r2SCAN predicts that Na2HgPb [Cmcm] has a bare intraband plasma frequency ħω_p of 2.23 eV, a lowest principal unscreened plasma frequency of 1.10 eV, a lowest plasmon frequency of 8.85 eV, a plasmonic quality factor −ε1/ε2 at 633 nm of 0.50, a solar absorptance at zero transmittance of 40 % and a fraction of daylight transmitted by a 10-nm-thick film of 28 %. r2SCAN gives the XPS Ru 3d signal of RuIn3 [P42/mnm, tetragonal] (reference: ruthenium, in space group 194) a binding energy EB (E_VBM = 0) of 279.13 eV, a shift in binding energy of -0.87 eV, a core-level shift in the initial-state approximation of -1.20 eV and a final-state relaxation component of ΔBE of 0.33 eV. AK13 gives Ba3MoO6 [C2/m, monoclinic] a mean high-frequency relative permittivity of 4.264 and a zero-frequency electronic refractive index (directional average) of 2.065. r2SCAN gives Ca2NiPd3 [R-3m] a magnetic moment of 0.0 Bohr magnetons per atom. BLYP predicts that Hf7W6O30 [P3, trigonal] has a formation energy from the elements of -3.0 eV per atom. HSE06+D3(BJ) gives a neutral Te_Se center (site 4 of 9) in HfPt4Se9Te [P3m1, trigonal] (45-atom cell, from the pure elements) (remark: doubtful: it includes the strain energy of another functional's geometry) an E_f of 0.0 eV. r2SCAN gives Ba2ZnPaO6 [Fm-3m] a magnetic moment at the Zn site of 0.10 Bohr magnetons, a magnetic moment at the Pa site of 0.08 Bohr magnetons and a magnetic moment at the O site of 0.13 Bohr magnetons. HSE06 gives Pa3UN7 [Cmcm] a computed E_gap of 2.4 eV. r2SCAN+rVV10 with dielectric-dependent hybrid r2SCAN band edges predicts that a GaAs (100)/ZnSiAs2 (100) heterostructure, lattice match 3 (remark: not checked against measurements) has a band offset VBM(GaAs) − VBM(ZnSiAs2) of 0.08 eV and a band offset CBM(GaAs) − CBM(ZnSiAs2) of -0.34 eV. r2SCAN gives rock-salt ScS [Fm-3m] (at 600 K) a 50% quantile of the κL-weighted phonon frequency distribution of 85 cm^-1 and a 90% quantile of the κL-weighted phonon frequency distribution of 125 cm^-1. r2SCAN+rVV10 gives Ag2TeCl6 [R-3, rhombohedral] a computed min. direct gap (incl. SOC) of 2.53 eV. DD-RSH-CAM with spin-orbit coupling predicts that AgAlTe2 [I-42d, tetragonal] has a computed E_gap of 2.3 eV. Experiment gives it a band gap of 2.27 eV (chalcopyrite, 300 K).